DFT results

Task: estimate the r2SCAN result for BaB₂O₄ in Imma, #74.
Answer: Ba 5p orbital occupancy per atom 5.9, VBM-referenced center of mass of the occupied Ba 5p partial DOS -10.60 eV, B 2p orbital occupancy per atom 1.0, VBM-referenced center of mass of the occupied B 2p partial DOS -5.48 eV, O 2p orbital occupancy per atom 5.0 and VBM-referenced center of mass of the occupied O 2p partial DOS -3.06 eV

Task: estimate the r2SCAN result for CaIn₆Bi in Cmmm, #65.
Answer: Bi 6p orbital occupancy per atom 3.2 and centroid of the occupied Bi 6p PDOS (EF = 0) -2.94 eV

Task: estimate the r2SCAN result for CeRhGe in Pnma, #62.
Answer: Ce 5d orbital occupancy per atom 2.3, centroid of the occupied Ce 5d PDOS (EF = 0) -2.55 eV, Ce 4f orbital occupancy per atom 1.1, centroid of the occupied Ce 4f PDOS (EF = 0) -0.51 eV, Rh 4d orbital occupancy per atom 8.3 and centroid of the occupied Rh 4d PDOS (EF = 0) -2.87 eV

Q: What does r2SCAN give for La3Rh3Te4 in I-43d?
A: The La 5d orbital occupancy per atom is 2.1, the centroid of the occupied La 5d PDOS (EF = 0) is -2.48 eV, the La 4f orbital occupancy per atom is 0.2, the centroid of the occupied La 4f PDOS (EF = 0) is -1.63 eV, the Rh 4d orbital occupancy per atom is 8.5 and the centroid of the occupied Rh 4d PDOS (EF = 0) is -1.84 eV.